compound	symmetry	theory	result
B2FeMn	Amm2	MACE-MPA-0 (machine-learned potential)	VRH shear modulus G 189.8 GPa; Hill-averaged Young's modulus 437.4 GPa; ν_VRH 0.153; aggregate compressional wave velocity VP 8.098 km s⁻¹; polycrystalline transverse sound velocity 5.184 km s⁻¹; Debye temperature from elastic wave velocities 855.6 K
CoO8SbSr4	Cmmm	hybrid DFT (HSE06)	maximum absolute local magnetic moment on Co (atomic-sphere integration) 3.06 μB; maximum absolute local magnetic moment on O (atomic-sphere integration) 0.20 μB